compound; symmetry; functional; remark; total spin moment per formula unit [μB]
Ca3MnAsF5; P-3m1; r2SCAN+U; -; 0.00
RbCrF3; P3_121; r²SCAN; -; 4.0
Co6Ge5Al; Cmmm; HSE; another spin order may be lower; 5.61
Mn2TaAl; Fm-3m; r²SCAN; -; 4.58